DFT results

C10H8I2N2Pt (C2/c), at 0.5 GPa
functional: r2SCAN+D3(BJ)-ATM
mh* (harmonic average over directions): 2.766 m₀

CsKTe (R-3m)
functional: DFT-LDA
remark: doubtful
mh* (harmonic average over directions): 2.954 m₀

C16H11IO (P1)
functional: r2SCAN+rVV10
mh* (harmonic average over directions): 2.232 m₀

N (Cmcm), under 3 GPa pressure
functional: vdW-DF3-opt1
mh* (harmonic average over directions): 3.401 m₀

BeTe (F4̄3m), -2.4% strain applied along the [110] axis
functional: r2SCAN meta-GGA
mh* (harmonic average over directions): 0.285 m₀
energy difference ΔE with respect to the unstrained lattice: 4.626 meV/atom
uniaxial stress (tension positive): -2.785 GPa

CaC2-III (C2/m)
functional: HSE06 hybrid DFT
remark: doubtful
mh* (harmonic average over directions): 2.568 m₀

21R-SiC, applied [11̄00]–[112̄0] shear of +4.5%
functional: GFN1-xTB (tight binding)
mh* (harmonic average over directions): 1.017 m₀
expt.: unstrained SiC (4H, P63mc): hole mass = 1 m_e (density-of-states)

ordered Ga₀.₂₅Al₀.₇₅P₀.₅Sb₀.₅ (P4̄m2)
functional: r2SCAN meta-GGA
mh* (harmonic average over directions): 0.242 m₀

Cd₅HgS₃Te₃ (Cm), biaxial ε∥ = +0.8%, (001) plane
functional: r2SCAN meta-GGA
mh* (harmonic average over directions): 0.250 m₀
energy difference ΔE with respect to the unstrained lattice: 0.607 meV/atom
avg. in-plane stress (+ = tension): 0.483 GPa

ordered Mg₀.₂₅Cd₀.₂₅Zn₀.₅O (R3m), biaxial ε∥ = +3%, (112̄0) plane
functional: GGA-PBEsol
remark: doubtful: the gap is so narrow that the bands may be inverted
mh* (harmonic average over directions): 0.321 m₀

KRhS₂ (R3̄m)
functional: r2SCAN meta-GGA
mh* (harmonic average over directions): 1.240 m₀

Li₂BaTe₂ (P3̄m1)
functional: WC
mh* (harmonic average over directions): 0.320 m₀

ordered AgBS₀.₅TeSe₀.₅ (C2)
functional: r2SCAN meta-GGA
mh* (harmonic average over directions): 0.441 m₀

Li₂SnF₆ (P321), biaxial ε∥ = -1%, (101̄0) plane
functional: r2SCAN meta-GGA
remark: doubtful: the cell may not be fully relaxed
mh* (harmonic average over directions): 8.920 m₀
energy difference ΔE with respect to the unstrained lattice: 0.604 meV/atom
avg. in-plane stress (+ = tension): -0.916 GPa

ordered Ba₀.₂₅Sr₀.₅Ca₀.₂₅S (Cmmm)
functional: GGA-PBEsol
mh* (harmonic average over directions): 0.508 m₀
VRH shear modulus G: 32.71 GPa
E_Hill: 81.36 GPa
highest Gamma-point phonon wavenumber of the calculated cell: 245.0 cm^-1
mixing energy relative to Sr₃CaS₄ and Ba₃CaS₄ in the Cmmm structure: -2.796 meV/atom
Poisson's ratio (Hill): 0.244

C₁₈H₈N₄O₂ (C2/m), -2% strain applied along the [100] axis
functional: HSE06+D3(BJ)
remark: doubtful
mh* (harmonic average over directions): 2.063 m₀